Formula & Symmetry & Theory & Result \\
\hline
orthorhombic B₄PAs₂Sb & No. 25 & PBEsol & cell volume 112.6 Å³; number of atoms in the cell 8 \\
Mg2NbPd9 & P4/mmm & r2SCAN & unit cell volume (12 atoms) 182.8 Å³ \\
baddeleyite-type TiO₂ & No. 14 & PBEsol & conventional cell volume (Z = 4) 114.5 Å³; volume per atom 9.538 Å³ \\
cubic Cu₄RhW & No. 216 & PET-OMAD-S (machine-learned potential) & cell volume 290.8 Å³; number of atoms in the cell 24 \\
Li3Al2Bi2 & C2/m & PET-OMAD-S (machine-learned potential) & cell volume V (14 atoms) 317.9 Å³; volume per atom 22.71 Å³ \\
Bi2TiO5 & C2/c & r2SCAN & unit cell volume 1036 Å³; number of formula units Z 8 \\
orthorhombic ordered Al₀.₅Ga₀.₅Sb₀.₅As₀.₅ & No. 25 & PBEsol & volume of the unit cell 103.3 Å³; number of atoms in the cell 4 \\
Ga2PN & P-4m2 & vdW-DF2 & cell volume (4 atoms) 69.84 Å³; volume per atom 17.46 Å³ \\